r2SCAN+rVV10 gives GeTe (germanium monotelluride) in No. 186 a volume of the conventional unit cell of 134.6 Å³ and a number of formula units Z of 2.
PET-OMat-S (machine-learned potential) gives Fe<sub>2</sub>IrNi in No. 123 a volume of the conventional unit cell (Z = 2) of 100.4 Å³.
DFT-r2SCAN predicts that ScNiAl<sub>2</sub> in No. 63 has a volume of the conventional unit cell of 252.3 Å³ and a number of atoms in the cell of 16.
DFT-PBE predicts that PbSiC<sub>2</sub> in No. 186 has a volume of the conventional unit cell (Z = 2) of 114.9 Å³.
Stillinger-Weber (force field) gives HgZn7S6Se2 in P3m1 a volume of the conventional unit cell of 339.9 Å³ and a number of formula units Z of 1.
DFT-r2SCAN predicts that CdIn<sub>2</sub>Se<sub>4</sub> (cadmium indium selenide) in No. 87 has a volume of the conventional unit cell of 414.3 Å³ and a number of formula units Z of 2.
DFT (LDA) predicts that Ti<sub>4</sub>N<sub>5</sub> in No. 87 has a volume of the conventional unit cell (18 atoms) of 175.4 Å³.
DFT-r2SCAN gives Zr3Ir4 in R-3 a volume of the conventional unit cell (hexagonal axes) of 728.7 Å³, a number of formula units Z of 6 and a volume per atom of 17.35 Å³.
DFT-HSE06 predicts that Ag4Au4Al in Cm has a volume of the conventional unit cell (Z = 2) of 310.8 Å³.
DFT-r2SCAN predicts that ordered Sc<sub>0.6</sub>In<sub>0.4</sub>N in No. 6 has a volume of the conventional unit cell of 1037 Å³ and a number of atoms in the cell of 80.
DFT-r2SCAN gives MnFeIr<sub>4</sub> in No. 99 a volume of the conventional unit cell of 82.20 Å³ and a number of formula units Z of 1.
r2SCAN+rVV10 gives brucite-type H<sub>2</sub>CoO<sub>2</sub> a volume of the conventional unit cell (5 atoms) of 38.04 Å³ and a volume per atom of 7.608 Å³.
DFT-r2SCAN predicts that Pd<sub>2</sub>Zn<sub>13</sub> in No. 12 has a volume of the conventional unit cell of 429.0 Å³ and a number of atoms in the cell of 30.
PBE+U predicts that HoGdOs in Pnma has a volume of the conventional unit cell of 293.2 Å³, a number of atoms in the cell of 12 and a volume per atom of 24.43 Å³.
DFT-r2SCAN predicts that Cu<sub>12</sub>GeV<sub>4</sub>Te<sub>16</sub> in No. 217 has a volume of the conventional unit cell (Z = 2) of 1701 Å³ and a volume per atom of 25.78 Å³.
DFT-r2SCAN gives La<sub>3</sub>Cu<sub>2</sub>Zn<sub>7</sub> in No. 12 a volume of the conventional unit cell of 452.5 Å³ and a number of formula units Z of 2.